Calculated properties

Formula & Symmetry & Method & Result \\
\hline
O12 Re1 Sc6 & #148 & r2SCAN+rVV10 & volume of the conventional unit cell (hexagonal axes, Z = 3) 639.5 Å³ \\
CuScS2 & I-42d & PBE & volume of the conventional unit cell 339.9 Å³; number of formula units Z 4 \\
C2 S1 V4 Zn1 & #187 & LDA & volume of the conventional unit cell (Z = 1) 87.81 Å³ \\
YCuP2 & I-4m2 & PET-OMat-S (machine-learned potential) & volume of the conventional unit cell 142.0 Å³; number of formula units Z 2 \\
Mo5 Nb1 Ti2 & #12 & HSE06 & volume of the conventional unit cell (16 atoms) 251.7 Å³ \\
Co1 O4 V1 & #129 & r2SCAN & volume of the conventional unit cell 129.2 Å³; number of atoms in the cell 12 \\
Ga2Al3PAs4 & R3m & HSE06 & volume of the conventional unit cell (hexagonal axes) 672.9 Å³; number of atoms in the cell 30 \\
Cs9 I7 & #12 & r2SCAN & volume of the conventional unit cell 2141 Å³; number of formula units Z 2; volume per atom 66.92 Å³ \\
C1 Si5 & #44 & r2SCAN & volume of the conventional unit cell (12 atoms) 196.1 Å³ \\
Al1 O4 Ta1 & #60 & r2SCAN & volume of the conventional unit cell (24 atoms) 240.2 Å³ \\
Li3Al2GaS6 & Cm & r2SCAN0 & volume of the conventional unit cell (24 atoms) 413.2 Å³ \\
C1 Ge1 Si1 Sn1 & #160 & rev-vdW-DF2 & volume of the conventional unit cell (hexagonal axes) 440.6 Å³; number of formula units Z 6; volume per atom 18.36 Å³ \\
Bi1 Cu3 S4 & #31 & PET-OMAD-S (machine-learned potential) & volume of the conventional unit cell 314.0 Å³; number of atoms in the cell 16 \\
Cs1 Li2 Sb1 & #166 & AM05 & volume of the conventional unit cell (hexagonal axes) 387.0 Å³; number of formula units Z 3 \\
Cd3 Hg3 S4 Se2 & #156 & PBEsol & volume of the conventional unit cell 313.9 Å³; number of formula units Z 1; volume per atom 26.16 Å³ \\
As3 In4 Sb1 & #215 & PET-OMat-S (machine-learned potential) & volume of the conventional unit cell 250.8 Å³; number of formula units Z 1; volume per atom 31.35 Å³ \\